First-principles data

FeCoAl2 (I4/mmm) was studied in r2SCAN, where its magnetic moment per formula unit equals 0.00 μB.
Mn4O5(OH)3 (Cm, no. 8) was studied in r2SCANh, where its magnetic moment per formula unit equals 1.00 μB.
Within r2SCAN, magnesium diarsenate (Mg2As2O7) (Fd-3m, no. 227) is found to have a magnetic moment per formula unit of 0.00 μB.
Within r2SCAN, Hf4VN4 (I4/m) is found to have a magnetic moment per formula unit of 1.22 μB.
Zr2Ti5Co2Zn (P4/mbm, no. 127) was studied in r2SCAN, where its magnetic moment per formula unit equals 0.63 μB.
sodium trivanadate (NaV3O8) (P2_1/m, no. 11) was studied in r2SCAN+U, where its magnetic moment per formula unit equals 0.00 μB.
Co3MnSe4 (I4/mmm, no. 139) was studied in r2SCAN+rVV10, where its magnetic moment per formula unit equals 0.00 μB.
Within r2SCAN+rVV10, Zr5GaBi2 (Pnma, no. 62) is found to have a magnetic moment per formula unit of 0.00 μB.
Within r2SCAN, OsInO4 (P2_1/c, no. 14) (remark: other calculations of this phase find no net moment) is found to have a magnetic moment per formula unit of 2.54 μB.
CrNbS2Se2 (P2/m, no. 10) was studied in rev-vdW-DF2 (remark: another spin order may be lower), where its magnetic moment per formula unit equals 2.45 μB.
Ti2In (P-3m1) was studied in r2SCAN, where its magnetic moment per formula unit equals 0.82 μB.
Within r2SCAN, Ru2PdBe2 (I4/mmm, no. 139) is found to have a magnetic moment per formula unit of 0.00 μB.